Crystal  Symmetry  Method  States at the Fermi level [per eV per atom]
Ba2 Hf1 In1 O6  Fm$\bar{3}$m, no. 225  r2SCAN  0.55
Al4 Ca2 Mg1 Zn3  P$\bar{4}$m2, no. 115  r2SCAN  0.37
6H-barium ruthenate  -  r2SCAN  0.24
In1 Pd6 Ta1  P4/mmm, no. 123  r2SCAN  0.12
Ca2Au4Zn5  Fmmm  r2SCAN  0.47
La5Si2Bi  I4/mcm  r2SCAN  0.67
Fe1 Mn2  P$\bar{6}$2m, no. 189  r2SCAN  0.36
O6 Pt1 Sr2 Y1  Fm$\bar{3}$m, no. 225  r2SCAN  0.38
As1 C1 Hf1 Nb1  P$\bar{6}$m2, no. 187  r2SCAN  0.20
Al4 Au3 Ca2 Zn1  P$\bar{4}$m2, no. 115  r2SCAN  0.40
Cu3 Sr2 Zn5  P$\bar{4}$m2, no. 115  r2SCAN  0.41
HfNb2Sb  Cmcm  r2SCAN  0.53